When WCo7 (P-6m2) is calculated with r2SCAN meta-GGA, the site moments (W) is -0.49 μB. We ran r2SCAN with HSE06 band edges on Ca vacancy in CaZr2TeO8 (Cmmm) (remark: further charges may be stable) and found that its zero phonon line (electron capture at charge -1) is 2.55 eV, its relaxation energy (electron capture at charge -1) is 1.58 eV, its mean phonon energy (electron capture at charge -1) is 56 meV, its lower bound on the Huang Rhys factor (electron capture at charge -1) is 28.4, its classical barrier to nonradiative capture (electron capture at charge -1) is 0.15 eV and its emission peak if radiative (electron capture at charge -1) is 0.97 eV. We ran HSE06 hybrid DFT on CaEu3V4O12 (Pm) and found that its sizes of the largest moments within atomic spheres (Eu) is 6.28 μB and its sizes of the largest moments within atomic spheres (V) is 1.38 μB. We ran HSE06 hybrid DFT on Na2Al2SiS6 (Cc) and found that its calculated band gap is 4.32 eV. We ran r2SCAN meta-GGA on ErCu(TeO3)2Cl (P21/c) and found that its formation energy is -1.74 eV/atom. When YbHAt (P4/nmm) is calculated with r2SCAN+rVV10, the layer electron affinity is 2.60 eV, the layer thickness between outermost nuclei is 5.69 Å, the layer strain when freed is -0.2 %, the layer spacing in the crystal is 8.94 Å and the shortest contact between layers is 4.34 Å. When SnV2(PO4)3 (C2) is calculated with r2SCAN+U, the effective density of valence states at 300 K is 8e+20 per cm³, the distance to the next valence band of its spin is 0.03 eV and the distance to the valence top of the other spin is 1.30 eV. We ran HSE06 hybrid DFT on the (110) surface of Sr5Cu2O8 (I4/mmm) (ending in half a plane of Sr over 4 O, from the bulk band edges) (remark: The ionisation energy lies outside the usual range, so it may be wrong) and found that its surface electron affinity is -0.49 eV. We ran r2SCAN with HSE06 band edges on Ti2N on AlGaN2(000-1) (remark: this method failed its lab check) and found that its electron barrier is 1.54 eV and its hole barrier is 2.64 eV. When MnSc3Se6 (R3) is calculated with r2SCAN meta-GGA, the plasma frequency is 1.31 eV, the rms Fermi velocity is 1.96 ×10⁵ m/s, the resistivity times mean free path is 59.3 ×10⁻¹⁶ Ω m², the lowest plasma frequency is 1.22 eV, the highest plasma frequency is 1.47 eV and the resistivity times mean free path along best axis is 47.9 ×10⁻¹⁶ Ω m². We ran HSE06 hybrid DFT on Na2Y3AgSe6 (C2/m) and found that its calculated least direct gap is 2.77 eV and its calculated band gap with spin-orbit coupling is 2.50 eV. We ran r2SCAN meta-GGA on ScZr2Fe3 (P4/mmm) and found that its mean Bader charge (Sc) is 1.39 e, its mean Bader charge (Zr) is 1.18 e and its mean Bader charge (Fe) is -1.25 e. We ran HSE06 hybrid DFT on Cd2HgBe2Te5 (R3m) (remark: without LO-TO splitting) and found that its highest zone-center phonon frequency is 477 cm-1. We ran r2SCAN meta-GGA on Sr2AgZn3Sn4 (P-4m2) and found that its calculated band gap with spin-orbit coupling is 0.00 eV. When WMo2Fe (Cmmm) is calculated with r2SCAN meta-GGA, the electrons per atom (filled shells, W 5d) is 4.9, the band centre from the Fermi level (filled shells, W 5d) is -3.17 eV, the electrons per atom (filled shells, Mo 4d) is 5.3, the band centre from the Fermi level (filled shells, Mo 4d) is -2.88 eV, the electrons per atom (filled shells, Fe 3d) is 6.6 and the band centre from the Fermi level (filled shells, Fe 3d) is -2.81 eV. When Sr2MnAlO6 (Fm-3m) is calculated with r2SCAN+U, the absorption of a small sphere in water (400 to 700 nm) is 1.1 μm²/μm³ and the absorption of a small sphere in water (700 to 1350 nm) is 16 μm²/μm³. We ran r2SCAN+U shifted to the HSE06 gap on hexagonal MnScO3 and found that its calculated onset above band gap is 0.02 eV, its onset of direct absorption at 10 per μm is 4.18 eV, its direct absorption at 589 nm is 0.00 per μm and its efficiency of an ideal solar cell 0.5 μm thick by direct absorption is 8.1 %. We ran PBEsol + SOC on Ta4Nb (I4/m) and found that its resistivity rise at 300 K is 0.35 % per K, its resistivity at 77 K is 3.5 μΩ cm, its resistivity of 8nm wire along best of three axes at 300 K is 22 μΩ cm, its current weighted mean free path at 300 K is 2.7 nm, its Drude lifetime at 300 K is 4.4 fs and its electronic thermal conductivity by Wiedemann Franz at 300 K is 38 W/(m K). When the potassium ozonide (101) surface (I4/mcm) (terminated by O over O and K2O2, from the bulk band edges) is calculated with r2SCAN meta-GGA, the surface electron affinity is 3.77 eV. We ran r2SCAN meta-GGA on Y4RhGa (C2/c) and found that its elastic constant (C44) is 28.1 GPa, its elastic constant (C55) is 22.3 GPa, its elastic constant (C66) is 7.0 GPa, its elastic constant (C15) is 10.9 GPa, its elastic constant (C25) is 4.6 GPa and its elastic constant (C35) is -5.8 GPa. When Ba6RhPd (P-31c) is calculated with r2SCAN meta-GGA, the electrons per atom (filled shells, Ba 5p) is 6.0, the band centre from the Fermi level (filled shells, Ba 5p) is -14.31 eV, the electrons per atom (filled shells, Rh 4d) is 9.1, the band centre from the Fermi level (filled shells, Rh 4d) is -1.83 eV, the electrons per atom (filled shells, Pd 4d) is 9.7 and the band centre from the Fermi level (filled shells, Pd 4d) is -2.82 eV. We ran HSE06 hybrid DFT on TlGdSeS (R3m) and found that its calculated least direct gap is 2.03 eV and its calculated band gap with spin-orbit coupling is 1.95 eV. We ran r2SCAN+U+rVV10 on Cs3InCr2Cl9 (P-3m1) and found that its volume is 26.9 Å³/atom. When C13H18N2O6 (P-1) is calculated with r2SCAN+rVV10, the energy above hull is 129 meV/atom, the cohesive energy is 4.77 eV/atom and the density is 1.51 g/cm³. We ran a dielectric-dependent hybrid + SOC on NaTaO3/Sr0.5Ca0.5Sn0.25Ti0.75O3 on K0.5Ag0.5TaO3(001) (remark: this method failed a lab check: barrier for electrons) and found that its electron barrier from the first layer into the second is -0.146 eV. We ran r2SCAN meta-GGA on MgTe (F-43m) (+4.5% shear strain between [001] and [110]) (remark: without LO-TO splitting) and found that its highest zone-center phonon frequency is 239 cm-1. As measured, unstrained MgTe (phase not stated) has a zone-centre TO phonon of 235 cm⁻¹ (300 K, Raman spectroscopy). We ran r2SCAN+rVV10 on PaS3 (P2_1/m) and found that its calculated band gap with spin-orbit coupling is 0.00 eV. We ran r2SCAN meta-GGA on EuAl3(BO3)4 (C2) (at 300 K) and found that its lattice thermal conductivity is 5.1 W/(m K), its isotopically pure lattice thermal conductivity is 5.1 W/(m K), its lattice thermal conductivity in 100 nm grains is 4.5 W/(m K), its lattice thermal diffusivity is 1.9 mm²/s, its isochoric heat capacity is 2.69 MJ/(m³ K) and its heat capacity weighted anharmonic linewidth percent of frequency is 1.4. When defect chalcopyrite cadmium indium telluride (at 600 K) is calculated with r2SCAN+rVV10, the lattice thermal conductivity is 1.2 W/(m K), the isotopically pure lattice thermal conductivity is 1.2 W/(m K), the lattice thermal conductivity in 100 nm grains is 0.91 W/(m K), the lattice thermal diffusivity is 1.0 mm²/s, the isochoric heat capacity is 1.17 MJ/(m³ K) and the heat capacity weighted anharmonic linewidth percent of frequency is 3.1. When Pb5Si4C3 (Pm) is calculated with r2SCAN meta-GGA, the volume is 23.1 Å³/atom. We ran r2SCAN+rVV10 on NaGe2N3 (Cmc2_1) and found that its volume is 12.1 Å³/atom. When amorphous Te-Se-Ga (18 at.% Se and 7 at.% Ga, balance Te) is calculated with r2SCAN with HSE06's shift (remark: a learned potential made the glass), the refractive index at 1550 nm is 4.429.